r2SCAN+rVV10 run on Sr2MnSbSe5 (#36) finished: modulus of the Mn atomic spin moment with SO coupling = 3.89 μB, total spin magnetization with SOC = 4.07 μB per formula unit